Calculated properties

At the r2SCAN+rVV10 with HSE06 band edges level, the InP (110)/cubic ZrO2 (110) heterojunction shows a barrier height for holes going from InP to ZrO2 of 2.68 eV and a barrier height for electrons going from ZrO2 to InP of -0.928 eV.
At the r2SCAN meta-GGA level, the Mo-Mg pair (Mo_In–Mg_In) in bixbyite diindium trioxide shows a binding energy for Mg_In[−1] + Mo_In[+3] ⇌ (Mg_In–Mo_In)[+2] (isolated defects minus complex) of 1.23 eV and a binding energy for Mg_In[−1] + Mo_In[+2] ⇌ (Mg_In–Mo_In)[+1] (isolated defects minus complex) of 0.85 eV.
According to r2SCAN+rVV10, C6H18O6P3RuS6 (C2/c, no. 15) has a depth of the opposite-spin VBM below the overall VBM of 0.31 eV and an onset of opposite-spin states above the bottom of the conduction band of 1.44 eV.
At the r2SCAN meta-GGA level, La2Ag3Ga4Al (P-4m2, no. 115) shows a real permittivity ε′ at 633 nm of -5.4 and an imaginary part of the dielectric function at 633 nm of 17.
At the r2SCAN meta-GGA level, Hf4ZnC2Sb (P-6m2, no. 187) shows an occupied Sb 5s band center relative to the Fermi level of -10.28 eV, a per-atom electron population of the occupied Sb(5p) states of 3.4 and an occupied Sb 5p band center relative to the Fermi level of -4.01 eV.
According to HSEsol, MgCdS2 (P3m1, no. 156) (cell parameters taken from MgZnS2) has an effective mass of electrons of 0.23 m_e.
At the HSE06 hybrid DFT level, MgCu2SiSe4 (I-42m, no. 121) shows a calculated VBM–CBM gap of 2.04 eV.
At the DFT-LDA level, LaMn2GeSi (I4mm, no. 107) shows a density of states within about 0.2 eV of the Fermi energy of 0.644 states/eV per atom, a spin polarization near EF of -3.35 % and a maximum site-projected spin moment of 1.673 μ_B.
At the r2SCAN meta-GGA level, sodium tetratungstate (C2/m, no. 12) (treated as non-magnetic) shows an atomic volume of 13.5 Å3/atom.
At the r2SCAN meta-GGA level, CaRu2O6 (P-31m, no. 162) shows an E_above_hull of 0.0 meV atom⁻¹, a cohesive energy (E_coh) of 5.18 eV/atom and a ρ_calc of 4.93 g/cm³.
According to r2SCAN meta-GGA, a (11-20)-oriented surface of KMnVF6 (P312, no. 149) (d_slab = 5.5 Å) has a surface EA of 2.91 eV.
According to r2SCAN meta-GGA, RbCoMnSe3 (P21/m) has an electronic DOS at the Fermi energy of 0.18 per eV per atom.
According to r2SCAN+rVV10, BaCaAuBi (F-43m, no. 216) has a per-atom electron population of the occupied Bi(6p) states of 4.7 and a DOS-weighted average of E − E_VBM over occupied Bi 6p states of -1.58 eV.
According to r2SCAN meta-GGA, ZrAl2Ge (I4/mmm, no. 139) has an imaginary part of the dielectric constant due to interband transitions at 3 eV of 28 and an imaginary part of the dielectric constant due to interband transitions at 5 eV of 11.
According to r2SCAN+U, LiFeWO4Cl (P21/m, no. 11) has an E_above_hull of 26 meV atom⁻¹ and a ρ_calc of 4.62 g/cm³.
At the r2SCAN+rVV10 level, C10H8Cl2Fe (C2/c, no. 15) shows an effective mass of electrons of 1.80 m_e.
According to HSE06 hybrid DFT, BaZnGa (P-6m2, no. 187) has an atomic volume of 29.8 Å3/atom.
According to r2SCAN meta-GGA, CeZr2GeO8 (I-42m) has a valence-band hole effective mass within the ab plane of 3.5 m_e and a hole eff. mass (c direction) of 0.99 m_e.
At the r2SCAN meta-GGA level, Ru2Cu4Si (Cmc21) shows a ρ_calc of 9.45 g/cm³, a decomposition energy ΔEd (compound minus competing phases) of 66 meV atom⁻¹, a cohesive energy (E_coh) of 4.81 eV/atom and a density of states at the Fermi level of 0.49 per eV per atom.
According to r2SCAN meta-GGA, CaCu2Sn2 (C2/m, no. 12) has a principal component of the electric field gradient at the calcium site of -1.76 ×10²¹ V/m², an EFG asymmetry parameter η at the Ca site of 0.81, an absolute value of eQV_zz/h at the calcium nucleus of 1.74 MHz, a highest pure quadrupole resonance frequency of calcium of 0.346 MHz, a principal component of the electric field gradient at the copper site of 2.58 ×10²¹ V/m² and an EFG asymmetry parameter η at the Cu site of 0.53.
According to r2SCAN meta-GGA, Mg2Cd2ZnSe5 (Imm2, no. 44) has a static relative permittivity of 8.5.
At the r2SCAN with HSE06 band edges level, Pb on Bi's site in BiVO4 (Pbcn) shows an emission bandwidth at 300 K for electron capture by a center of charge 0 of 0.51 eV.
According to HSE06 + spin-orbit coupling, conduction electrons in BaSr2Sc2O6 (I4/mmm, no. 139) has a Seebeck coefficient α for a doping density of 1e+18/cm³ at 300 K of -540 μV/K, a Seebeck coefficient α for a doping density of 1e+19/cm³ at 300 K of -342 μV/K, a Seebeck coefficient α for a doping density of 1e+20/cm³ at 300 K of -146 μV/K and a Seebeck coefficient α for a doping density of 1e+21/cm³ at 300 K of -20 μV/K.
According to r2SCAN+rVV10, C12H10CoN4O6V2 (P-1, no. 2) has a principal component of the electric field gradient at the cobalt site of -13.3 ×10²¹ V/m², an EFG asymmetry parameter η at the Co site of 0.79, an absolute value of eQV_zz/h at the cobalt nucleus of 135 MHz and a highest pure quadrupole resonance frequency of cobalt of 26.9 MHz.